## Pd(100)|MgO|NiO|MgO at +0.5% strain
VASP (PBE+U) results
work function: 3.37 eV
ordering energy: 75.4 meV
work of separation: 0.695 J/m²